formula; space group; theory; remark; result
CaNiN2; P4/mmm; r²SCAN; -; unit cell volume (4 atoms) 56.80 Å³
LaCoBC; Cc; GGA-PBEsol; -; conventional cell volume (16 atoms) 221.1 Å³
Sr₂CeZrO₆; P2₁/c; r2SCAN+U; -; "cell volume 298.2 Å³; number of atoms in the cell 20"
LaCuZnP₂; P2/m; r²SCAN; -; "volume of the conventional unit cell 192.7 Å³; number of atoms in the cell 10; volume per atom 19.27 Å³"
Y₂InGa₂N₅; I4mm; MACE-MPA-0 (machine-learned potential); -; "unit cell volume 257.1 Å³; number of atoms in the cell 20; volume per atom 12.86 Å³"
Ti₃N₄; R-3m; BEEF-vdW; -; unit cell volume (hexagonal axes, Z = 3) 212.7 Å³
ScAlBi₂O₆; Cm; MACE-MPA-0 (machine-learned potential); -; "cell volume (20 atoms) 273.8 Å³; volume per atom 13.69 Å³"
BaH₂; Fm-3m; GGA-PBEsol; -; "unit cell volume 242.8 Å³; number of formula units Z 4"
antifluorite Na₂Se; -; r²SCAN; -; "unit cell volume 310.5 Å³; number of atoms in the cell 12; volume per atom 25.88 Å³"
Sr₂AlGe; P2₁/m; r²SCAN; -; "volume of the unit cell 247.4 Å³; number of atoms in the cell 8"
CsSrTlI6; P312; r²SCAN; -; "unit cell volume 489.0 Å³; number of formula units Z 1"
La₂PbTiO₆; R3; HSE; -; "unit cell volume (hexagonal axes) 467.4 Å³; number of atoms in the cell 30"
Ta₂Au; Fmmm; r2SCAN+D3(BJ)-ATM+SOC; -; unit cell volume (Z = 4) 208.5 Å³
Sb₂O₃; P-42₁c; r²SCAN; -; "unit cell volume 358.0 Å³; number of atoms in the cell 20; volume per atom 17.90 Å³"
TaNbN₂; Pmm2; GGA-PBE; -; "conventional cell volume 43.82 Å³; number of atoms in the cell 4"
FePt2Mn; Pmmm; PET-OMat-S (machine-learned potential); not the ground state; cell volume V (Z = 1) 57.80 Å³